Calculations on CaTiF6 (Fm-3m) with WC (remark: doubtful) yield a directional harmonic mean hole mass ⟨1/m<sub>h</sub>*⟩⁻¹ of 4.773 m_0.
Calculations on AlNbMoO<sub>7</sub> (Cm, No. 8) with r2SCAN+rVV10 yield a ρ of 4.35 g/cm3, an energy relative to competing phases of 112 meV per atom and a cohesive energy per atom of 6.25 eV atom⁻¹.
Calculations on Na2UF6 (P-3) with r2SCAN+U yield an elastic constant C<sub>11</sub> of 110 GPa, an elastic constant C<sub>12</sub> of 37.8 GPa, an elastic constant C<sub>13</sub> of 43.4 GPa, an elastic constant C<sub>33</sub> of 95.3 GPa, an elastic constant C<sub>44</sub> of 34.6 GPa and an elastic constant C<sub>14</sub> of 4.4 GPa.
With r²SCAN, we obtain for RhBiSb (P21/c) an electric field gradient V<sub>zz</sub> at Rh of 5.00 ×10²¹ V/m², an asymmetry parameter of the electric field gradient at Rh of 0.79, an electric field gradient V<sub>zz</sub> at Bi of 24.8 ×10²¹ V/m², an asymmetry parameter of the electric field gradient at Bi of 0.93, a Bi quadrupolar coupling magnitude of 253 MHz and a highest NQR transition frequency for Bi of 39.0 MHz.
With r²SCAN, we obtain for the random-alloy phase of (Bi<sub>x</sub>La<sub>1−x</sub>)<sub>2</sub>O<sub>2</sub>Te (x = 0.25) (I4/mmm, No. 139) an average Bi–O nearest-neighbor distance of 2.30 Å and an average La–O nearest-neighbor distance of 2.40 Å.
With OFR2, we obtain for Ta<sub>2</sub>Mn (I4/mmm, No. 139) a formation energy of -0.18 eV atom⁻¹.
Calculations on Tl2AgCeCl6 (P21/c) with r2SCAN+U yield an electric field gradient V<sub>zz</sub> at Tl of -3.50 ×10²¹ V/m², an asymmetry parameter of the electric field gradient at Tl of 0.24, an electric field gradient V<sub>zz</sub> at Ag of 1.29 ×10²¹ V/m² and an asymmetry parameter of the electric field gradient at Ag of 0.98.
With r²SCAN, we obtain for TiNi<sub>2</sub>Zn (Fm-3m, No. 225) a CIE 1976 lightness of 79, a colour parameter a* of -6, a CIELAB b* of 6 and a C*<sub>ab</sub> of 9.
Calculations on Co<sub>5</sub>O<sub>4</sub>(AsO<sub>4</sub>) (F-43m, No. 216) with r2SCAN+U yield a formation energy of -1.29 eV atom⁻¹.
Calculations on TlSe-type KInS<sub>2</sub> with r²SCAN yield a hole effective mass m<sub>h</sub>* in the (001) plane of 1.1 m_0 and a hole effective mass along c of 1.6 m_0.
With r2SCAN+rVV10, we obtain for 119Sn Mössbauer spectroscopy of LiTlSnBr<sub>4</sub> (P2<sub>1</sub>/m, No. 11) an isomer shift (IS) at the Sn site relative to CaSnO<sub>3</sub> or SnO<sub>2</sub> of 4.10 mm/s, a tin quadrupole splitting Δ of -0.71 mm/s, an electric field gradient V<sub>zz</sub> at Sn of 8.11 ×10²¹ V/m² and an asymmetry parameter of the electric field gradient at Sn of 0.55.
With r2SCAN + SOC, we obtain for CeSiO4 (I41/amd) a 900 K intrinsic carrier concentration of 9e+16 per cm³.
Calculations on a neutral Cl-on-Mn antisite in CsMnCl3 (Pm-3m) (30-atom cell) with r²SCAN yield an average outward relaxation of the first-neighbor shell around the defect of 0.317 Å and a maximum atomic displacement in the host lattice of 0.360 Å.
With r2SCAN+rVV10, we obtain for Ga2SeS (Pmn21) a bulk modulus K of 33 GPa.
With GGA-PBEsol, we obtain for InGaAl2Sb4 (Cm) a m<sub>e</sub>* of 0.04 m_0.
Calculations on SbGa<sub>3</sub>Se<sub>4</sub>S<sub>2</sub> (Cm, No. 8) with HSE yield a formation energy of -0.54 eV atom⁻¹.
With r²SCAN, we obtain for WCo<sub>10</sub>B<sub>3</sub> (Fm-3m, No. 225) a formation energy of -0.10 eV atom⁻¹.
With r²SCAN, we obtain for Ag4Al3 (Cm) a nearest-neighbour bond length d(Ag–Al) of 2.73 Å and a smallest silver–silver separation d<sub>min</sub> of 2.78 Å.
With r²SCAN, we obtain for Sc<sub>3</sub>Zr<sub>2</sub>Fe<sub>2</sub> (C2/m, No. 12) a formation energy of 0.05 eV atom⁻¹.
With r2SCAN+U and HSE06, we obtain for SrCrF5 (C2/c) a highest polar LO phonon frequency of 692 1/cm.
Calculations on Li<sub>2</sub>Cd<sub>5</sub>O<sub>5</sub> (C2/m, No. 12) with r²SCAN yield an interband contribution to ε<sub>2</sub> at 3 eV of 4.2 and an interband contribution to ε<sub>2</sub> at 5 eV of 3.7.
With r²SCAN, we obtain for Na<sub>2</sub>BaSi<sub>2</sub>O<sub>6</sub> (P2<sub>1</sub>, No. 4) an rms displacement of Na along the a axis at 298 K of 0.137 Å, a u<sub>rms</sub>(Na) along b at 298 K of 0.109 Å, an rms vibrational amplitude of sodium in the c direction at 298 K of 0.118 Å, an rms displacement of Ba along the a axis at 298 K of 0.103 Å, a u<sub>rms</sub>(Ba) along b at 298 K of 0.099 Å and an rms vibrational amplitude of barium in the c direction at 298 K of 0.088 Å.
Calculations on Sr<sub>2</sub>Ir<sub>4</sub>ZnGa<sub>3</sub> (P-4m2, No. 115) with r²SCAN yield an electron occupation of the 4p subshell per gallium atom of 2.3 and an occupied Ga 4p band centre relative to E<sub>F</sub> of -3.12 eV.
Calculations on Ga<sub>2</sub>IrO<sub>6</sub> (P2<sub>1</sub>2<sub>1</sub>2, No. 18) with r²SCAN (remark: with spin-orbit coupling) yield an energy relative to competing phases of 111 meV per atom.
Calculations on K<sub>2</sub>AuTaS<sub>4</sub> (Fddd, No. 70) with r2SCAN+rVV10 yield a ΔE<sub>hull</sub> of 36 meV per atom, a cohesive energy per atom of 4.42 eV atom⁻¹, a ρ of 4.56 g/cm3 and a ΔH<sub>f</sub> (incl. SOC) of -1.125 eV atom⁻¹.
With r²SCAN, we obtain for the (100) surface of TaNiB2 (Pnma) (ending in Ta over B) a work function Φ of 4.08 eV.
Calculations on ZrMoSi(001) (Pnma, No. 62) (top layer Zr, then Si) with r²SCAN yield a Zr surface-atom displacement along the outward normal, referenced to the slab center of -0.13 Å.
Calculations on Y<sub>2</sub>CoC<sub>4</sub> (Ibam, No. 72) with r²SCAN yield a Drude plasma energy ħΩ_p of 2.16 eV, a r.m.s. Fermi speed of 3.35 ×10⁵ m/s, a ρ<sub>0λ</sub> product of 38.3 ×10⁻¹⁶ Ω m², a lowest Drude plasma frequency of 1.93 eV, a maximum plasma frequency of 2.43 eV and an electrical resistivity times electron mean free path (ρ·λ) for transport along the best axis of 30.3 ×10⁻¹⁶ Ω m².
Calculations on C<sub>4</sub>H<sub>4</sub>N<sub>4</sub>Cl<sub>2</sub> (P2<sub>1</sub>/c, No. 14) with r2SCAN+rVV10 yield a conduction-band density-of-states effective mass of 5.4 m_0, a 300 K effective density of conduction-band states N<sub>C</sub> of 3.1e+20 per cm³, an energy difference between the first and second conduction bands of 0.00 eV, a hole mass of 6.6 m_0, a hole DOS mass m<sub>dh</sub> of 9.7 m_0 and a N<sub>V</sub> (300 K) of 7.6e+20 per cm³.
Calculations on WMnNi<sub>2</sub> (I4/mmm, No. 139) with r²SCAN yield a bulk modulus K of 220 GPa.
With r2SCAN+rVV10, we obtain for ZnSnSbAs (Cc, No. 9) an average volume per atom of 27.9 Å³/atom.
With r²SCAN, we obtain for InTi3N2 (P63/mmc) a nearest-neighbour bond length d(Ti–N) of 2.06 Å and a nearest-neighbour bond length d(In–Ti) of 2.98 Å.